According to r2SCAN meta-GGA, orthorhombic LaIn2 in Imma, #74 has an elastic shear modulus of 33 GPa and a Young modulus of 82 GPa.
At the r2SCAN meta-GGA level, hexagonal Ti10Si3Sb3 in P-62m, #189 shows a main component Vzz of the EFG tensor at Si of 3.25 ×10²¹ V/m², an EFG asymmetry (Si) of 0.84, a main component Vzz of the EFG tensor at Sb of -12.4 ×10²¹ V/m², an EFG asymmetry (Sb) of 0.99, an abs(CQ) for Sb of 163 MHz and a Sb NQR frequency ν_NQR (highest line) of 43.2 MHz.